First-principles data

Ga3Ir2Co in P4/mmm; r²SCAN + SOC; magnetocrystalline anisotropy coefficient 0.86 MJ/m³; E_MCA 0.43 meV per magnetic atom
alpha-silver antimony sulfide in C2/c, CB electrons; r²SCAN + SOC; peak thermoelectric power factor per relaxation time at 300 K 8.0 ×10¹⁰ W/(m K² s); peak thermoelectric power factor per relaxation time at 600 K 16 ×10¹⁰ W/(m K² s); peak thermoelectric power factor per relaxation time at 900 K 23 ×10¹⁰ W/(m K² s)
In6WO12 in R-3, neutral O vacancy, O-rich; r2SCAN; formation enthalpy 3.95 eV
Ga4NSb3 in Pmm2; LDA; DOS within ~0.2 eV of E_F 0.112 states/eV per atom
AgYF4 in I41/amd; r2SCAN; pressure coefficient of the band gap dE_g/dP -0.5 meV/GPa; calculated V(dE_g/dV) 0.05 eV; calculated rate of change of the minimum vertical gap with the natural logarithm of volume 0.05 eV; B 92.0 GPa
VTa3 in Cmcm; r2SCAN; total magnetic moment per atom 0.00 μ_B/atom
YRbCs2F6 in Fm-3m, valence-band holes; HSE06 + SOC; Seebeck coefficient α for a doping density of 1e+18/cm³ at 600 K 896 uV/K; Seebeck coefficient α for a doping density of 1e+19/cm³ at 600 K 698 uV/K; Seebeck coefficient α for a doping density of 1e+20/cm³ at 600 K 499 uV/K; Seebeck coefficient α for a doping density of 1e+21/cm³ at 600 K 302 uV/K
NbO(PO4) in Pna21, neutral P vacancy, P-rich; r2SCAN; formation energy without structural relaxation 17.41 eV; Δμ_tot 1 Bohr magnetons